| formula | functional | remark | interfacial work of separation [J/m^2] |
|---|---|---|---|
| Ba3In2O6(001) covered by NbRu(101) | r2SCAN+rVV10 | this method failed a lab check: work of separation | 2.24 |